## Al2CuSe4 (I-42m, No. 121)
DFT-r2SCAN results
B0: 44 GPa

## Na2LiCrF6 (P21/c)
r2SCAN+U results
density-of-states mass of conduction electrons: 12 m_e
effective conduction band density of states (300 K): 1e+21 cm⁻³
energy separation to the next conduction band of the same spin: 0.00 eV
energy offset to the CBM of the other spin channel: 0.77 eV
effective mass (holes): 11 m_e
mdh*: 8.1 m_e

## CoCrO12V4 (P1, No. 1)
r2SCAN+U results
magnitude of CQ(Cr): 13.8 MHz
highest nuclear quadrupole resonance frequency of chromium: 6.94 MHz

## O8TiV3 (P1, No. 1)
r2SCAN+U results
E_hull: 23 meV/atom
density ρ: 3.92 g/cc

## S3Sc4Se (P63/mmc, No. 194)
DFT-r2SCAN results
superconducting gap parameter Δ: 0.029 meV
London penetration length: 79 nm
coherence length: 2100 nm
electronic heat capacity coefficient renormalised by electron-phonon coupling: 10 mJ/(K² mol of formula units)
spin-summed density of states at the Fermi energy: 0.39 per eV per atom
plasma frequency: 2.9 eV

## NbTa14W (Cmmm, No. 65)
DFT-r2SCAN results
g(EF): 1.13 per eV per atom

## NaVO3 (R3c)
at 0 K, r2SCAN+rVV10 results
maximum clamped Pockels coefficient r^S: 23.04 pm/V
maximum clamped electro-optic figure of merit n³r: 258.8 pm/V
maximum clamped electro-optic figure of merit n³r/ε (ε along the field): 17.56 pm/V

## Ni3In2Sn (P6/mmm)
DFT-r2SCAN results
volume: 17.0 Å³ per atom